Calculations on Al2PAs (space group R-3m) with PBEsol yield a density of states within about 0.2 eV of the Fermi level of 0.315 states/eV per atom, a mean Fermi velocity of 7.184 10⁵ m/s, a shear modulus (Hill average) of 48.85 GPa, a Young's modulus (Hill average) of 125.7 GPa, an elastic constant C11 of 161.0 GPa and an elastic constant C12 of 63.89 GPa.

Calculations on FeS<sub>2</sub>O<sub>6</sub>F<sub>2</sub> (space group C2) with r2SCAN+U yield a volume of 13.5 Å³ per atom.

With r2SCAN, we obtain for LaO(OH) (lanthanum oxyhydroxide) (space group Pmn2<sub>1</sub>) a volume of 13.2 Å³ per atom.

Calculations on Sn<sub>2</sub>Lu (space group Cmcm) with PBEsol with the coupling to phonons yield a Sommerfeld coefficient γ of 4.35 mJ/(mol K²).